Computed values

| crystal | symmetry | functional | result |
|---|---|---|---|
| K2NaTlI4 | P2/m | PET-OMat-S (machine-learned potential) | cell volume (Z = 1) 347.3 Å³ |
| tetragonal Mg2Cd3S5 | I-4m2 | PET-OMat-S (machine-learned potential) | unit cell volume 497.7 Å³; number of atoms in the cell 20 |